Simulation summary

formula, space group, theory, result
Ba2BiNbO6, #148, r2SCAN shifted to the HSE06 gap + SOC, refractive index n (λ → ∞) 2.30; electronic contribution to the dielectric constant 5.29; refractive index at 589 nm 2.43; zero-frequency electronic birefringence Δn(0) 0.020; birefringence at 589 nm 0.012; constringence 11
Co2PdNi6, #12, EAM (force field), bulk modulus K 174 GPa